Calculated properties

We ran r²SCAN on ordered Cu$_2$ZnSi$_{0.5}$Ge$_{0.5}$S$_4$ (space group No. 5) (under uniaxial strain of +1% in the [010] direction) and found that its hole mass (harmonic mean over directions) is 0.700 m_e, its energy relative to the unstrained cell is 0.358 meV/atom and its uniaxial stress, positive in tension is 0.656 GPa.
We ran r²SCAN+D4 on NaAgZnSiTe4 (space group I-4) (remark: doubtful) and found that its hole mass (harmonic mean over directions) is 0.335 m_e.
We ran LDA on C$_{28}$H$_{32}$CdO$_9$ (space group No. 5) (external pressure of 3 GPa) (remark: doubtful) and found that its hole mass (harmonic mean over directions) is 5.426 m_e.
We ran r²SCAN+D3(BJ) on CaAsO$_3$ (space group No. 148) (remark: doubtful) and found that its hole mass (harmonic mean over directions) is 0.984 m_e.
We ran r²SCAN on LaYO$_3$ (space group No. 12) and found that its hole mass (harmonic mean over directions) is 1.993 m_e, its shear modulus (Hill average) is 46.43 GPa, its Young's modulus (Hill average) is 124.5 GPa, its energy of mixing from La2O3 and Y2O3 in the P-3m1 structure is 28.33 meV/atom, its Poisson's ratio (Hill average) is 0.341 and its longitudinal speed of sound in a polycrystal is 5.629 km/s.
We ran HSE06 on Ba2SrMgSe2S2 (space group P2/m) (2 + 2 superlattice) and found that its hole mass (harmonic mean over directions) is 0.571 m_e.
When ScNi$_2$TaO$_6$ (space group No. 146) is calculated with MGGAC (remark: doubtful), the hole mass (harmonic mean over directions) is 3.477 m_e.
When LuInSe$_2$ (space group No. 38) is calculated with HSE06 (remark: doubtful: the gap is so narrow that the bands may be inverted), the hole mass (harmonic mean over directions) is 0.090 m_e.
We ran PBEsol on CsRb$_2$I$_3$ (space group No. 164) and found that its hole mass (harmonic mean over directions) is 1.083 m_e, its shear modulus (Hill average) is 4.97 GPa, its Young's modulus (Hill average) is 12.90 GPa, its elastic constant C11 is 17.00 GPa and its elastic constant C12 is 5.87 GPa.
When C$_6$HI$_2$N$_3$O$_6$ (space group No. 5) (external pressure of 1.5 GPa) is calculated with r²SCAN (remark: doubtful), the hole mass (harmonic mean over directions) is 2.529 m_e.
When ordered Sn$_{0.75}$Si$_{0.25}$SSe (space group No. 10) (in the Sn$_3$GeS$_4$Se$_4$ lattice) is calculated with r²SCAN+D3(BJ), the hole mass (harmonic mean over directions) is 0.949 m_e.
We ran PBEsol on CdSnZn2Te4 (space group I-4) (remark: doubtful: the gap is so narrow that the bands may be inverted) and found that its hole mass (harmonic mean over directions) is 0.463 m_e.
When chalcopyrite CuAlSe$_2$ (uniaxially strained by +1% along [001], zero transverse strain) is calculated with r²SCAN, the hole mass (harmonic mean over directions) is 0.492 m_e, the energy relative to the unstrained cell is 0.605 meV/atom and the uniaxial stress, positive in tension is 0.994 GPa.
When K$_3$AsP$_2$ (space group No. 15) (uniaxially strained by +1.6% along [100], zero transverse strain) is calculated with r²SCAN (remark: doubtful), the hole mass (harmonic mean over directions) is 2.300 m_e.
We ran PBEsol on Li2TlPBr6 (space group R-3) and found that its hole mass (harmonic mean over directions) is 0.465 m_e, its shear modulus (Hill average) is 9.22 GPa, its Young's modulus (Hill average) is 23.28 GPa, its elastic constant C11 is 36.33 GPa and its elastic constant C12 is 10.83 GPa.
We ran PBEsol on LuZnAsO (space group No. 166) and found that its hole mass (harmonic mean over directions) is 0.288 m_e, its shear modulus (Hill average) is 54.89 GPa, its Young's modulus (Hill average) is 139.8 GPa, its elastic constant C11 is 179.9 GPa and its elastic constant C12 is 72.27 GPa.